Task: estimate the DFT-PBEsol result for corundum-type Mg<sub>4</sub>Ta<sub>2</sub>O<sub>9</sub> (P-3c1-type order, 50% pairs of dissimilar atoms).
Answer: formation energy -2.9 eV atom⁻¹

Task: estimate the DFT (r2SCAN) result for Pb<sub>2</sub>Cu(BO<sub>3</sub>)<sub>2</sub> (space group P2<sub>1</sub>/c).
Answer: formation energy -1.8 eV atom⁻¹

Q: What does r2SCAN+rVV10 give for AsPS<sub>3</sub> (space group Ima2)?
A: The formation energy is -0.1 eV atom⁻¹.

Q: What does DFT (LDA) give for Y<sub>2</sub>Co<sub>2</sub>Ga (space group Immm) (remark: doubtful: it includes the strain energy of another functional's geometry)?
A: The formation energy is -0.5 eV atom⁻¹.

Task: estimate the RPA@r2SCAN result for SrBeAsH (space group P3m1).
Answer: formation energy -0.9 eV atom⁻¹

Q: What does PET-MAD-S 1.6 (machine-learned potential) give for CsMgP (space group P4/nmm)?
A: The formation energy is -0.8 eV atom⁻¹.

Task: estimate the PET-OMAD-S (machine-learned potential) result for Na<sub>2</sub>CdPb (space group F-43m).
Answer: formation energy -0.2 eV atom⁻¹

Task: estimate the DFT (r2SCAN) result for Hf<sub>4</sub>CoNi<sub>3</sub> (space group Pmm2).
Answer: formation energy -0.4 eV atom⁻¹

Q: What does r2SCAN+rVV10 give for C12H19NO4 (space group P21)?
A: The formation energy is -0.3 eV atom⁻¹.

Task: estimate the DFT (LDA) result for a 2D slab of ScTaS<sub>4</sub> (space group P2/m) (1-layer-thick film) (remark: doubtful: it includes the strain energy of another functional's geometry).
Answer: formation energy -1.4 eV atom⁻¹

Q: What does r2SCAN+SOC give for Ti3TaAl4 (space group C2) (remark: doubtful: it includes the strain energy of another functional's geometry)?
A: The formation energy is -0.3 eV atom⁻¹.

Task: estimate the r2SCAN+U result for Tl2MgCoF6 (space group Fm-3m).
Answer: formation energy -2.6 eV atom⁻¹

Task: estimate the DFT-PBEsol result for Mg<sub>2</sub>PtZn (space group Fm-3m).
Answer: formation energy -0.5 eV atom⁻¹

Task: estimate the DFT (r2SCAN) result for VFePd2 (space group P4/mmm).
Answer: formation energy -0.2 eV atom⁻¹

Task: estimate the SevenNet-l3i5 (machine-learned potential) result for Sc<sub>3</sub>Rh<sub>2</sub>Ag<sub>3</sub> (space group P-62m).
Answer: formation energy -0.6 eV atom⁻¹

Task: estimate the r2SCAN+rVV10 result for cesium antimonide (Cs<sub>3</sub>Sb) (space group P6<sub>3</sub>/mmc).
Answer: formation energy -0.6 eV atom⁻¹

Q: What does DFT (r2SCAN) give for zirconium silicon sulfide (ZrSiS) (space group P4/nmm)?
A: The formation energy is -1.4 eV atom⁻¹.

Task: estimate the DFT-PBEsol result for Al<sub>2</sub>In<sub>2</sub>NPAs<sub>2</sub> (space group C2).
Answer: formation energy -0.3 eV atom⁻¹

Q: What does vdW-DF-C09 give for LaAuZn<sub>2</sub>Sn (space group I4mm)?
A: The formation energy is -0.5 eV atom⁻¹.

Q: What does hybrid DFT (HSE06) give for samarium gallium garnet (Sm<sub>3</sub>Ga<sub>5</sub>O<sub>12</sub>)?
A: The formation energy is -2.6 eV atom⁻¹.

Task: estimate the DFT (r2SCAN) result for NbGe2 (space group Fddd) (no spin).
Answer: formation energy -0.3 eV atom⁻¹
Experimentally, NbGe2 (hexagonal, P6222) has a formation enthalpy of -87.1 kJ/mol (298 K, derived from disproportionation temperature and thermodynamic data).

Q: What does DFT (r2SCAN) give for Ti<sub>2</sub>IrPd (space group P4/mmm)?
A: The formation energy is -0.7 eV atom⁻¹.

Task: estimate the r2SCAN+U+rVV10 result for Cs<sub>3</sub>LiV<sub>2</sub>Cl<sub>9</sub> (space group C2/m).
Answer: formation energy -2.0 eV atom⁻¹

Q: What does r2SCAN+rVV10 give for MgSiTeO<sub>5</sub> (space group P-1)?
A: The formation energy is -2.4 eV atom⁻¹.

Q: What does rMS-RPBEl give for Rb<sub>2</sub>ZnHgF<sub>6</sub> (space group Fm-3m)?
A: The formation energy is -2.1 eV atom⁻¹.

Task: estimate the DFT (r2SCAN) result for Mg<sub>8</sub>Ir<sub>2</sub>In (space group C2/m).
Answer: formation energy -0.2 eV atom⁻¹

Task: estimate the DFT (r2SCAN) result for Cs3HgSn4 (space group Pmmn).
Answer: formation energy -0.3 eV atom⁻¹

Task: estimate the DFT-PBEsol result for Hf<sub>5</sub>Cd (space group P4/mmm).
Answer: formation energy 0.0 eV atom⁻¹

Q: What does r2SCAN+U give for Na<sub>2</sub>Sc<sub>2</sub>VO<sub>6</sub> (space group C2/m)?
A: The formation energy is -3.0 eV atom⁻¹.

Q: What does DFT (r2SCAN) give for SrMoSiO<sub>6</sub> (space group P-1)?
A: The formation energy is -2.8 eV atom⁻¹.

Q: What does DFT (r2SCAN) give for Hf6CuZn5 (space group Immm)?
A: The formation energy is -0.2 eV atom⁻¹.

Q: What does hybrid DFT (HSE06) give for Cu2ZnGeTe2S2 (space group C2)?
A: The formation energy is -0.4 eV atom⁻¹.